Computed values

When the (001) surface of AgSeO3 (C2/m) is calculated with r²SCAN+rVV10, the surface energy per unit area is 0.18 J/m².

When a (101) slab of CrSe5Ta (P2_1/m) is calculated with r²SCAN+rVV10, the surface energy per unit area is 0.33 J/m².

We ran DFT-r2SCAN on the (001) surface of CePd2Sn2 (P21/m) and found that its surface energy per unit area is 1.23 J/m².

When a (331) slab of Al2CuLi (Fm-3m) is calculated with DFT-r2SCAN, the surface energy per unit area is 0.82 J/m².

We ran DFT-r2SCAN on a (100) slab of GeNiTa2 (P2_1/m) (spin-unpolarized) and found that its surface energy per unit area is 2.16 J/m².

We ran DFT-r2SCAN on a (001) slab of FeIr2Mg2 (I4/mmm) and found that its surface energy per unit area is 0.56 J/m².

When a (103) slab of Ni2Si2U (I4/mmm) is calculated with DFT-r2SCAN, the surface energy per unit area is 1.65 J/m².

When a (010) slab of CoNi3Pt3 (Imm2) (7.2 Å slab) is calculated with SevenNet-0 (machine-learned potential), the surface energy per unit area is 1.81 J/m².

When a (100) slab of Al2Ni2Sc (P4/nmm) (7.6 Å slab) is calculated with DFT (LDA) (remark: doubtful: it includes the strain energy of another functional's geometry), the surface energy per unit area is 1.76 J/m².

We ran DFT-r2SCAN on the (110) surface of PaCo2Ga (Fm-3m) (remark: perhaps lowered by a distortion) and found that its surface energy per unit area is 1.41 J/m².

We ran DFT-r2SCAN on the (110) surface of CuHg2BSe4 (I-4) and found that its surface energy per unit area is 0.28 J/m².

When a (114) slab of Be2GeN4Si (P-4m2) is calculated with DFT-r2SCAN, the surface energy per unit area is 2.46 J/m².